Calculated properties

We ran r²SCAN on the Cu 2p core level of L12 Cu3Ag (Pm-3m) (reference: copper, in space group 225) and found that its Fermi-referenced E_B is 932.68 eV, its chemical shift of the core level is -0.02 eV, its initial-state CLS is -0.20 eV and its final-state screening contribution to the chemical shift is 0.18 eV.

When Pt4NiCa (No. 187) is calculated with r²SCAN, the volume per atom is 17.4 Å^3/atom.